DFT results

## WC-type vanadium(III) nitride in No. 187, along: 0 0 1
GGA-PBEsol results
ideal tensile strength σ_ideal: 130.6 GPa
tensile strain at maximum stress: 32 %